Simulation summary

With DFT (r2SCAN), we obtain for Sr6ZnIn3 (P21/m) a plasma frequency of 1.33 eV, a rms Fermi velocity of 2.50 ×10⁵ m/s, a resistivity times mean free path of 74.2 ×10⁻¹⁶ Ω m², a lowest plasma frequency of 1.01 eV, a highest plasma frequency of 1.65 eV and a resistivity times mean free path along best axis of 49.0 ×10⁻¹⁶ Ω m².
Calculations on cubic Al4 Ca1 Y1 (F-43m) with DFT (r2SCAN) yield a mean Bader charge (Ca) of 1.24 e, a mean Bader charge (Y) of 1.42 e and a mean Bader charge (Al) of -0.67 e.
With HSE06 + spin-orbit coupling, we obtain for orthorhombic Ba1 Bi2 Mg1 Sr1 (Cmc21) a undoped Seebeck coefficient (a, 300 K) of -396 μV/K, a undoped Seebeck coefficient (a, 600 K) of -235 μV/K, a undoped Seebeck coefficient (a, 900 K) of -179 μV/K and a undoped Seebeck coefficient (b, 900 K) of 99 μV/K.
With hybrid DFT (HSE06), we obtain for CdC4HO4N3·2H2O (P21/c) a calculated band gap of 5.2 eV.
Calculations on CoTiO3 (R-3) with r²SCAN+U yield an elastic constant (C11) of 341 GPa, an elastic constant (C12) of 174 GPa, an elastic constant (C13) of 118 GPa, an elastic constant (C33) of 271 GPa, an elastic constant (C44) of 64.3 GPa and an elastic constant (C14) of 10.6 GPa.
With DFT (r2SCAN), we obtain for rhombohedral Ba1 Cr1 F6 (R-3m) (+1% biaxial strain in (0001), no Poisson relaxation) (remark: doubtful: the run may have ended in a false, metastable or unconverged electronic or spin state) a lowest optical phonon at the zone centre (negative if imaginary) of -630.7 cm⁻¹.
Calculations on monoclinic Br6 Cs1 Re1 (C2/c) with r²SCAN+rVV10 yield a calculated band gap of 0.0 eV.
Calculations on LaPdCuAl (R3m) with DFT (r2SCAN) yield a nearest neighbours (Cu–Al) of 2.57 Å, a nearest neighbours (Pd–Al) of 2.57 Å and a nearest neighbours (La–Pd) of 2.99 Å.
Calculations on cubic As1 Mg1 Na1 (F-43m) with DFT (r2SCAN) yield a calculated band gap of 1.6 eV.
With r²SCAN with HSE06 band edges, we obtain for the point defect In_Ca in monoclinic Ca1 F8 In2 (C2/m) a zero phonon line (hole capture at charge 0) of 6.04 eV, a relaxation energy (hole capture at charge 0) of 1.22 eV, a mean phonon energy (hole capture at charge 0) of 55 meV, a lower bound on the Huang Rhys factor (hole capture at charge 0) of 22.4, a classical barrier to nonradiative capture (hole capture at charge 0) of 4.75 eV and an emission peak if radiative (hole capture at charge 0) of 4.82 eV.
Calculations on tetragonal Cu9 Si2 Sr1 (I41/amd) with DFT (r2SCAN) yield a width of hyperbolic range of 0.00 eV and a mean interband ε2 from 800 to 2500 nm of 50.
With DFT (r2SCAN), we obtain for the (100) L10 MnAl surface a work function of 4.1 eV.
Calculations on LaPdSbO6 (P312) (at 600 K) with DFT (r2SCAN) yield a lattice thermal conductivity within one 100 nm grain (a) of 3.9 W/(m K), a lattice thermal conductivity within one 100 nm grain (b) of 3.9 W/(m K) and a lattice thermal conductivity within one 100 nm grain (c) of 2.8 W/(m K).
With hybrid DFT (HSE06), we obtain for the point defect Mg_Ga in cubic ordered Ga0.875Al0.125P (F-43m) (24g site at (0.0, 0.25, 0.25)) a transition level above valence band (0/-1) of 0.07 eV and a transition level below conduction band (0/-1) of 2.20 eV.
Calculations on trigonal Cu3 S3 Y1 (P-31m) with r²SCAN shifted to the HSE06 gap yield a refractive index at long wavelengths of 2.82, an electronic permittivity of 7.95, a refractive index at 589 nm of 3.14, a birefringence at long wavelengths of 0.129, a birefringence at 589 nm of 0.218 and an onset of direct absorption at 1 per μm of 2.71 eV.
With DD-PBE0, we obtain for the point defect Va_As^{0} in rhombohedral As2 Ba1 Na4 (R-3m) (28 atoms/cell) a calculated widest gap near the Fermi level of 0.522 eV, a calculated gap between filled and empty levels of 0.000 eV, a net spin moment of the cell of 1 μB and a largest spin moment on one atom of 0.033 μB.
Calculations on monoclinic Na4 Ni1 O6 Ru1 (C2) with r²SCAN+U yield a net moment of 0.0 μB/atom.
Calculations on crystalline AlNi/a-Al2O3 with r²SCAN with HSE06 band edges (remark: a learned potential made the glass; doubtful) yield a hole barrier of 4.092 eV.
Calculations on apatite-type Ba2La3Si3O12F (calculated at 600 K) with DFT (r2SCAN) yield a frequency below which heat is carried in 100 nm grains (50%) of 45 cm-1 and a frequency below which heat is carried in 100 nm grains (90%) of 211 cm-1.
With DFT (r2SCAN), we obtain for monoclinic Cu2 Hg1 S3 Se1 Si1 (Cm) a density of 5.51 g/cm³, an energy above competing phases of 30 meV/atom and a cohesive energy of 3.49 eV/atom.
Calculations on orthorhombic Cr1 O3 Tb1 (Pnma) with r²SCAN+U yield a highest phonon frequency of 711 cm-1, a mean phonon frequency of 363 cm-1, a Debye temperature of the mean phonon frequency of 697 K, a widest phonon gap of 89 cm-1, a zero point energy of 67.5 meV/atom and an isochoric specific heat at 298 K of 0.366 J/(g K).
With DFT (r2SCAN), we obtain for hexagonal Na1 S7 Si1 Y3 (P63) a highest polar longitudinal frequency of 567 cm-1.
With DFT (r2SCAN), we obtain for the (01-12) 3R-AgRhO2 surface an adsorption energy of whole H2 in r2SCAN of -0.64 eV.
With DFT-PBEsol, we obtain for Nb3Co2Cu (P-3m1) (+2% uniaxial strain along [11-20]) a lowest optical phonon at the zone centre (negative if imaginary) of 104.9 cm⁻¹.